Calculated properties

φ-AgIn<sub>2</sub> | DFT-PBEsol | volume of the conventional unit cell (12 atoms): 261.0 Å³
EuSi2S2 (space group P-3m1) | DFT-r2SCAN | volume of the conventional unit cell (5 atoms): 118.8 Å³
RuTiSi<sub>4</sub> (space group #166) | DFT-PBEsol | volume of the conventional unit cell (hexagonal axes): 275.3 Å³ | number of formula units Z: 3
CsH<sub>4</sub>BO<sub>4</sub> (space group #5) | r²SCAN+rVV10 | volume of the conventional unit cell (20 atoms): 227.8 Å³
SnNbS2 (space group P63/mmc) | DFT-r2SCAN | volume of the conventional unit cell (8 atoms): 169.4 Å³
Pa<sub>2</sub>IrAs (space group #166) | DFT-r2SCAN | volume of the conventional unit cell (hexagonal axes, Z = 3): 284.3 Å³
Sr<sub>3</sub>PbBa<sub>2</sub>B<sub>2</sub>N<sub>6</sub> (space group #107) | DFT-PBEsol | volume of the conventional unit cell: 517.6 Å³ | number of atoms in the cell: 28 | volume per atom: 18.49 Å³
LiN<sub>3</sub> (space group #166) | DFT-r2SCAN | volume of the conventional unit cell (hexagonal axes): 129.3 Å³ | number of formula units Z: 3
NaK2AlF6 (space group Fm-3m) | WC | volume of the conventional unit cell: 540.5 Å³ | number of atoms in the cell: 40 | volume per atom: 13.51 Å³
Hf<sub>2</sub>MoPd (space group #123) | revTPSS | volume of the conventional unit cell (4 atoms): 70.64 Å³
SrNp<sub>2</sub>N<sub>4</sub> (space group #141) | DFT-r2SCAN | volume of the conventional unit cell: 494.8 Å³ | number of formula units Z: 4
Cs<sub>2</sub>CoU<sub>3</sub>O<sub>12</sub> (space group #166) | r²SCAN+U | volume of the conventional unit cell (hexagonal axes, 54 atoms): 923.9 Å³ | volume per atom: 17.11 Å³
CsLuSSe (space group #160) | DFT-r2SCAN | volume of the conventional unit cell (hexagonal axes): 355.7 Å³ | number of formula units Z: 3
Sn2GeSi (space group I-42d) | DFT-r2SCAN | volume of the conventional unit cell: 447.2 Å³ | number of atoms in the cell: 16
ZrSe3 (space group P21/m) | rev-vdW-DF2 | volume of the conventional unit cell: 191.5 Å³ | number of formula units Z: 2
GdReMnH7 (space group R3m) | DFT-r2SCAN | volume of the conventional unit cell (hexagonal axes, 30 atoms): 271.8 Å³